monoclinic Ti6Zn4AlCd (space group C2/m, no. 12) | optPBE-vdW (remark: doubtful; another spin order may be lower) | magnetic moment per formula unit 1.89 μB
monoclinic H4FeMnO4 (space group P2/m, no. 10) | PW91 (remark: not the ground state) | magnetic moment per formula unit 9.0 μB